DFT results

r2SCAN+SOC gives electrons in mercury difluoride in Fm-3m a highest power factor normalised by the relaxation time at 300 K of 2.3 ×10¹⁰ W/(m K² s), a highest power factor normalised by the relaxation time at 600 K of 6.4 ×10¹⁰ W/(m K² s) and a highest power factor normalised by the relaxation time at 900 K of 12 ×10¹⁰ W/(m K² s).
HSE06+SOC predicts that holes in barium yttrium silver sulfide (BaYAgS3) in Cmcm has a highest power factor normalised by the relaxation time at 300 K of 8.6 ×10¹⁰ W/(m K² s), a highest power factor normalised by the relaxation time at 600 K of 24 ×10¹⁰ W/(m K² s) and a highest power factor normalised by the relaxation time at 900 K of 37 ×10¹⁰ W/(m K² s).
HSE06+SOC predicts that holes in magnesium metaborate in C2/c has a highest power factor normalised by the relaxation time at 300 K of 26 ×10¹⁰ W/(m K² s), a highest power factor normalised by the relaxation time at 600 K of 35 ×10¹⁰ W/(m K² s) and a highest power factor normalised by the relaxation time at 900 K of 37 ×10¹⁰ W/(m K² s).
r2SCAN+SOC predicts that holes in barium samarium copper sulfide (BaSmCuS3) in Cmcm has a (PF/τ)_max (300 K, abs(S) ≥ 100 μV/K) of 9.3 ×10¹⁰ W/(m K² s).
HSE06+SOC predicts that electrons in CuScZrS4 in Imma has a (PF/τ)_max (300 K, abs(S) ≥ 100 μV/K) of 2.1 ×10¹⁰ W/(m K² s) and a (PF/τ)_max (600 K, abs(S) ≥ 100 μV/K) of 6.0 ×10¹⁰ W/(m K² s).
HSE06+SOC predicts that electrons in barium hafnium oxide (Ba4Hf3O10) in I4/mmm has a highest power factor normalised by the relaxation time at 300 K of 10 ×10¹⁰ W/(m K² s), a highest power factor normalised by the relaxation time at 600 K of 25 ×10¹⁰ W/(m K² s) and a highest power factor normalised by the relaxation time at 900 K of 42 ×10¹⁰ W/(m K² s).
HSE06+SOC gives holes in intermetallic BaIn in Cmcm a highest power factor normalised by the relaxation time at 300 K of 0.18 ×10¹⁰ W/(m K² s), a highest power factor normalised by the relaxation time at 600 K of 0.040 ×10¹⁰ W/(m K² s) and a highest power factor normalised by the relaxation time at 900 K of 0.0023 ×10¹⁰ W/(m K² s).
HSE06+SOC gives holes in barium strontium zirconium oxide (BaSr2ZrO5) in Immm a highest power factor normalised by the relaxation time at 300 K of 27 ×10¹⁰ W/(m K² s), a highest power factor normalised by the relaxation time at 600 K of 47 ×10¹⁰ W/(m K² s) and a highest power factor normalised by the relaxation time at 900 K of 56 ×10¹⁰ W/(m K² s).
HSE06+SOC gives holes in mercury cadmium selenide (HgCd3Se4) in P-43m a (PF/τ)_max (600 K, abs(S) ≥ 100 μV/K) of 22 ×10¹⁰ W/(m K² s).
HSE06+SOC predicts that holes in titanium tin oxide (Ti3Sn2O10) in Cmm2 has a highest power factor normalised by the relaxation time at 300 K of 4.4 ×10¹⁰ W/(m K² s), a highest power factor normalised by the relaxation time at 600 K of 11 ×10¹⁰ W/(m K² s) and a highest power factor normalised by the relaxation time at 900 K of 18 ×10¹⁰ W/(m K² s).
HSE06+SOC gives holes in AgScSe2 in P-3m1 a (PF/τ)_max (300 K, abs(S) ≥ 100 μV/K) of 2.3 ×10¹⁰ W/(m K² s).
r2SCAN+SOC gives electrons in C10H8CdCl2N2 in Pban (remark: The electrons are so heavy that they may hop rather than move in bands, which the calculation assumes) a highest power factor normalised by the relaxation time at 300 K of 6.4 ×10¹⁰ W/(m K² s), a highest power factor normalised by the relaxation time at 600 K of 8.8 ×10¹⁰ W/(m K² s) and a highest power factor normalised by the relaxation time at 900 K of 9.9 ×10¹⁰ W/(m K² s).